First-principles data

| compound | space group | functional | result |
|---|---|---|---|
| tetragonal Ni₇AlSb₂As₂ | I4/mmm | r2SCAN | number of electrons in occupied 3d states per Ni atom 8.9; occupied Ni 3d band center relative to the Fermi level -2.08 eV; number of electrons in occupied 3p states per Al atom 2.5; occupied Al 3p band center relative to the Fermi level -4.00 eV; number of electrons in occupied 5s states per Sb atom 1.8; occupied Sb 5s band center relative to the Fermi level -9.60 eV |
| hexagonal Mg₂Ti₃O₈ | P6₃mc | r2SCAN | number of electrons in occupied 3d states per Ti atom 1.9; occupied Ti 3d band center relative to the valence band maximum -3.00 eV; number of electrons in occupied 2p states per O atom 5.0; occupied O 2p band center relative to the valence band maximum -2.08 eV |
| triclinic C₁₄H₁₁GdN₂O₁₁ | P-1 | r2SCAN+rVV10 | number of electrons in occupied 2p states per N atom 3.5; occupied N 2p band center relative to the valence band maximum -3.73 eV; number of electrons in occupied 1s states per H atom 0.5; occupied H 1s band center relative to the valence band maximum -6.24 eV; number of electrons in occupied 5d states per Gd atom 1.2; occupied Gd 5d band center relative to the valence band maximum -3.29 eV |
| triclinic C₁₁H₉FN₂O₃ | P-1 | r2SCAN+rVV10 | number of electrons in occupied 2p states per C atom 2.6; occupied C 2p band center relative to the valence band maximum -4.83 eV; number of electrons in occupied 1s states per H atom 0.6; occupied H 1s band center relative to the valence band maximum -5.36 eV; number of electrons in occupied 2p states per O atom 4.4; occupied O 2p band center relative to the valence band maximum -4.61 eV |
| monoclinic C₁₃H₁₄N₄S | Pc | r2SCAN+rVV10 | number of electrons in occupied 3p states per S atom 4.5; occupied S 3p band center relative to the valence band maximum -0.99 eV |
| monoclinic Sc₄Ti₂Sn₃C₃ | C2/c | r2SCAN | number of electrons in occupied 3d states per Sc atom 1.8; number of electrons in occupied 3d states per Ti atom 2.8; occupied Ti 3d band center relative to the Fermi level -2.26 eV; number of electrons in occupied 5s states per Sn atom 1.5; occupied Sn 5s band center relative to the Fermi level -7.26 eV; number of electrons in occupied 5p states per Sn atom 2.9 |
| Y3Au4Si4 | Immm | r2SCAN | number of electrons in occupied 4d states per Y atom 2.2; occupied Y 4d band center relative to the Fermi level -3.03 eV; number of electrons in occupied 5d states per Au atom 9.6; occupied Au 5d band center relative to the Fermi level -5.71 eV; number of electrons in occupied 3p states per Si atom 3.2; occupied Si 3p band center relative to the Fermi level -3.62 eV |
| monoclinic KGeNbO₅ | C2/c | r2SCAN | number of electrons in occupied 3p states per K atom 6.0; occupied K 3p band center relative to the valence band maximum -10.30 eV; number of electrons in occupied 4s states per Ge atom 0.5; occupied Ge 4s band center relative to the valence band maximum -6.86 eV; number of electrons in occupied 4p states per Ge atom 0.9; occupied Ge 4p band center relative to the valence band maximum -3.77 eV |
| SrNi2Cu3 | P6/mmm | r2SCAN | number of electrons in occupied 3d states per Ni atom 9.1; occupied Ni 3d band center relative to the Fermi level -1.16 eV; number of electrons in occupied 3d states per Cu atom 9.8; occupied Cu 3d band center relative to the Fermi level -2.96 eV |
| triclinic C₁₂H₁₃N₂O₈V | P-1 | r2SCAN+rVV10 | number of electrons in occupied 2p states per N atom 3.5; occupied N 2p band center relative to the valence band maximum -5.01 eV; number of electrons in occupied 1s states per H atom 0.6; occupied H 1s band center relative to the valence band maximum -5.46 eV; number of electrons in occupied 3d states per V atom 3.0; occupied V 3d band center relative to the valence band maximum -2.33 eV |
| orthorhombic LaNiZnGa₂ | Imm2 | r2SCAN | number of electrons in occupied 5d states per La atom 2.3; occupied La 5d band center relative to the Fermi level -2.33 eV; number of electrons in occupied 4f states per La atom 0.2; occupied La 4f band center relative to the Fermi level -1.54 eV; number of electrons in occupied 3d states per Ni atom 8.9; occupied Ni 3d band center relative to the Fermi level -1.64 eV |
| V5CrRu2 | I4/mmm | r2SCAN | number of electrons in occupied 3d states per V atom 3.9; occupied V 3d band center relative to the Fermi level -2.01 eV; number of electrons in occupied 3d states per Cr atom 5.2; occupied Cr 3d band center relative to the Fermi level -1.88 eV; number of electrons in occupied 4d states per Ru atom 7.3; occupied Ru 4d band center relative to the Fermi level -3.32 eV |
| cubic Pd₃VTe₄ | P-43m | r2SCAN+rVV10 | number of electrons in occupied 4d states per Pd atom 9.3; occupied Pd 4d band center relative to the Fermi level -3.24 eV; number of electrons in occupied 3d states per V atom 3.9; occupied V 3d band center relative to the Fermi level -1.56 eV; number of electrons in occupied 5s states per Te atom 1.8; occupied Te 5s band center relative to the Fermi level -11.66 eV |
| hexagonal Gd₃Mg₃TlIn₂ | P-62m | r2SCAN | number of electrons in occupied 6p states per Tl atom 3.3; occupied Tl 6p band center relative to the Fermi level -2.16 eV; number of electrons in occupied 5s states per In atom 1.3; occupied In 5s band center relative to the Fermi level -5.80 eV; number of electrons in occupied 5p states per In atom 2.9; occupied In 5p band center relative to the Fermi level -1.70 eV |
| AgAsSe3F6 | C2/m | r2SCAN+rVV10 | number of electrons in occupied 4p states per Se atom 3.7; occupied Se 4p band center relative to the valence band maximum -3.18 eV; number of electrons in occupied 2p states per F atom 5.5; occupied F 2p band center relative to the valence band maximum -5.08 eV |
| Hf2V4Si3C3 | C2/c | r2SCAN | number of electrons in occupied 5d states per Hf atom 3.1; number of electrons in occupied 3d states per V atom 3.9; occupied V 3d band center relative to the Fermi level -2.77 eV; number of electrons in occupied 3p states per Si atom 2.9; number of electrons in occupied 2p states per C atom 3.3; occupied C 2p band center relative to the Fermi level -4.37 eV |
| orthorhombic Sc₆Ir₅Au | Cmmm | r2SCAN | number of electrons in occupied 3d states per Sc atom 1.9; occupied Sc 3d band center relative to the Fermi level -3.02 eV; number of electrons in occupied 5d states per Ir atom 8.1; occupied Ir 5d band center relative to the Fermi level -3.09 eV; number of electrons in occupied 5d states per Au atom 9.5; occupied Au 5d band center relative to the Fermi level -5.68 eV |
| rhombohedral Na₃Ag₃CdCl₈ | R-3m | r2SCAN | number of electrons in occupied 4d states per Ag atom 9.9; occupied Ag 4d band center relative to the valence band maximum -1.42 eV; number of electrons in occupied 4d states per Cd atom 10; occupied Cd 4d band center relative to the valence band maximum -7.35 eV; number of electrons in occupied 3p states per Cl atom 5.7; occupied Cl 3p band center relative to the valence band maximum -2.48 eV |
| Ce3PuO8 | Cmmm | r2SCAN+U | number of electrons in occupied 5f states per Pu atom 4.7; occupied Pu 5f band center relative to the valence band maximum -1.32 eV; number of electrons in occupied 2p states per O atom 4.7; occupied O 2p band center relative to the valence band maximum -2.45 eV |
| monoclinic Ba₄IrBr₄ | C2/m | r2SCAN+rVV10 | number of electrons in occupied 5p states per Ba atom 5.9; occupied Ba 5p band center relative to the Fermi level -14.50 eV; number of electrons in occupied 5d states per Ir atom 8.9; occupied Ir 5d band center relative to the Fermi level -2.02 eV; number of electrons in occupied 4p states per Br atom 5.8; occupied Br 4p band center relative to the Fermi level -5.33 eV |
| rhombohedral BaBi₂As₂ | R-3m | r2SCAN+rVV10 | number of electrons in occupied 5p states per Ba atom 6.0; occupied Ba 5p band center relative to the Fermi level -14.13 eV; number of electrons in occupied 6s states per Bi atom 1.9; occupied Bi 6s band center relative to the Fermi level -11.23 eV; number of electrons in occupied 6p states per Bi atom 2.9; occupied Bi 6p band center relative to the Fermi level -3.40 eV |
| Ca7Sn2GeN2 | Cmmm | r2SCAN | number of electrons in occupied 4p states per Ge atom 4.4; occupied Ge 4p band center relative to the Fermi level -1.28 eV; number of electrons in occupied 2p states per N atom 4.9; occupied N 2p band center relative to the Fermi level -2.33 eV |
| tetragonal FeNi₃Pt₁₂ | P4/mmm | r2SCAN | number of electrons in occupied 3d states per Fe atom 6.4; occupied Fe 3d band center relative to the Fermi level -4.10 eV; number of electrons in occupied 3d states per Ni atom 8.7; occupied Ni 3d band center relative to the Fermi level -1.97 eV; number of electrons in occupied 5d states per Pt atom 9.0; occupied Pt 5d band center relative to the Fermi level -3.66 eV |
| hexagonal Zr₄AlC₂Bi | P-6m2 | r2SCAN | number of electrons in occupied 6s states per Bi atom 1.7; occupied Bi 6s band center relative to the Fermi level -11.82 eV; number of electrons in occupied 6p states per Bi atom 3.4; occupied Bi 6p band center relative to the Fermi level -3.72 eV |
| orthorhombic Sc₆SiTe₂ | Pnma | r2SCAN | number of electrons in occupied 5p states per Te atom 4.6; occupied Te 5p band center relative to the Fermi level -4.27 eV |
| rhombohedral Na₂AgPbF₆ | R3 | r2SCAN | number of electrons in occupied 4d states per Ag atom 9.7; occupied Ag 4d band center relative to the Fermi level -1.62 eV; number of electrons in occupied 6s states per Pb atom 1.6; occupied Pb 6s band center relative to the Fermi level -5.68 eV; number of electrons in occupied 6p states per Pb atom 0.7; occupied Pb 6p band center relative to the Fermi level -4.62 eV |
| orthorhombic Sr₅Si₂As₆ | Pbam | r2SCAN+rVV10 | number of electrons in occupied 3p states per Si atom 2.5; number of electrons in occupied 4s states per As atom 1.7; occupied As 4s band center relative to the Fermi level -10.25 eV; number of electrons in occupied 4p states per As atom 4.4; occupied As 4p band center relative to the Fermi level -2.10 eV |
| TlBiMgBr6 | P-31c | r2SCAN+rVV10 | number of electrons in occupied 6s states per Tl atom 2.0; occupied Tl 6s band center relative to the valence band maximum -3.32 eV; number of electrons in occupied 6p states per Tl atom 0.8; number of electrons in occupied 6s states per Bi atom 2.0; occupied Bi 6s band center relative to the valence band maximum -9.61 eV; number of electrons in occupied 6p states per Bi atom 2.0 |
| orthorhombic Zr₄PdAu | Cmmm | r2SCAN | number of electrons in occupied 4d states per Zr atom 3.0; occupied Zr 4d band center relative to the Fermi level -1.54 eV; number of electrons in occupied 4d states per Pd atom 9.3; occupied Pd 4d band center relative to the Fermi level -3.35 eV; number of electrons in occupied 5d states per Au atom 9.5; occupied Au 5d band center relative to the Fermi level -5.35 eV |
| orthorhombic KCaP₃O₉ | Pnma | r2SCAN | number of electrons in occupied 3p states per K atom 6.0; occupied K 3p band center relative to the valence band maximum -10.91 eV; number of electrons in occupied 3p states per P atom 1.1; occupied P 3p band center relative to the valence band maximum -5.15 eV; number of electrons in occupied 2p states per O atom 5.0; occupied O 2p band center relative to the valence band maximum -2.44 eV |
| tetragonal Ce₄FeBi₂ | I4/mmm | r2SCAN+rVV10 | number of electrons in occupied 5d states per Ce atom 2.3; occupied Ce 5d band center relative to the Fermi level -2.19 eV; number of electrons in occupied 4f states per Ce atom 1.2; occupied Ce 4f band center relative to the Fermi level -0.79 eV; number of electrons in occupied 3d states per Fe atom 6.9; occupied Fe 3d band center relative to the Fermi level -2.29 eV |
| orthorhombic La₂TaNbN₅ | Cmc2₁ | r2SCAN | number of electrons in occupied 5d states per La atom 1.4; occupied La 5d band center relative to the Fermi level -4.05 eV; number of electrons in occupied 4f states per La atom 0.2; occupied La 4f band center relative to the Fermi level -3.17 eV; number of electrons in occupied 5d states per Ta atom 2.8; occupied Ta 5d band center relative to the Fermi level -4.57 eV |